Within r2SCAN+U, Fe2BaNaF9 (P21/c) is found to have a mean Bader charge (Na) of 0.92 e, a mean Bader charge (Ba) of 1.77 e, a mean Bader charge (Fe) of 2.13 e and a mean Bader charge (F) of -0.77 e.
Within a learned potential, on a structure that the potential relaxed and DFT didn't, Al2YLa2N3 (I4/mmm) is found to have a volume by a learned potential, on a structure that it relaxed and DFT didn't of 17.04 Å³ per atom, a formation energy by a learned potential, on a structure that it relaxed and DFT didn't of -1.196 eV per atom and an energy above rivals by a learned potential, on a structure that it relaxed and DFT didn't of 178 meV per atom.
Within r2SCAN+rVV10 with HSE06 band edges, phosphorus replacing silicon (P_Si) in silicon(IV) selenide (SiSe2) (P21/c) (on the 4e position, fractional coordinates 0.34, 0.15, 0.72) is found to have a unpaired electrons (charge +1) of 0.00, a unpaired electrons (charge 0) of 1 and a unpaired electrons (charge -1) of 0.00.
Sn2MgCa2 (P4/mbm) was studied in DFT-r2SCAN, where its mean Bader charge (Ca) equals 1.35 e, its mean Bader charge (Mg) equals 1.22 e and its mean Bader charge (Sn) equals -1.96 e.